r²SCAN+rVV10 run on Cd3Cs2Se4 in Ibam finished: theoretical density = 5.31 g/cm^3, E_hull (compound itself excluded from the hull) = -49 meV/atom, atomisation energy per atom = 2.87 eV per atom
r²SCAN+rVV10 run on B3 MgS finished: formation energy = -1.64 eV per atom; vs experiment: MgS (Fm-3m): formation enthalpy = -351.6 kJ/mol (298 K)
DFT-PBEsol run on HgMgS2 in P-4m2, +1% biaxial strain in the (001) plane finished: orientationally averaged effective hole mass (harmonic average) = 0.336 m0, Hill shear modulus = 16.63 GPa, VRH-averaged elastic modulus E = 45.44 GPa, single-crystal elastic constant C11 = 89.52 GPa, single-crystal elastic constant C12 = 38.17 GPa
DFT (r2SCAN) run on BaRu2Sb2 in I4/mmm finished: solar absorptance αs (flat surface) = 53 %, negative of the ratio of the real to the imaginary part of the permittivity at 633 nm = 0.00, 633 nm reflectivity = 47 %, daylight transmittance at a film thickness of 10 nm = 30 %, ΔR between polarizations at 633 nm = 6 points, principal plasma energy ratio ħω_p,mid/ħω_p,max = 0.84